DFT results

Cs3Cd2Br3Cl4 (space group Immm) was studied in r²SCAN+rVV10, where its computed band gap equals 2.51 eV.
Rb2NaAuO (space group P4/mmm) (on the lattice of K2NaAuO) was studied in HSE06, where its computed band gap equals 1.44 eV.
Within PBEsol, tetragonal BaLiSb (space group P4/nmm) (remark: doubtful: the gap is so narrow that the bands may be crossed or inverted) is found to have a computed band gap of 0.14 eV.
Within r²SCAN+U, triclinic FeO<sub>9</sub>P<sub>3</sub> (space group P-1) is found to have a computed band gap of 2.33 eV.
tetragonal Ca<sub>4</sub>PuS<sub>5</sub> (space group I4/mmm) was studied in HSE06, where its computed band gap equals 0.00 eV.
Within SCAN0, orthorhombic ordered CaCd<sub>0.5</sub>Zn<sub>0.5</sub>S<sub>2</sub> (space group Pmm2) is found to have a computed band gap of 4.01 eV.
Within r2SCAN, triclinic Ba<sub>4</sub>N<sub>4</sub>Zr (space group P-1) is found to have a computed band gap of 1.30 eV.
Within HSE06, rock-salt BaS is found to have a computed band gap of 3.12 eV. As measured, BaS (Fm-3m) has a band gap of 4.0 eV.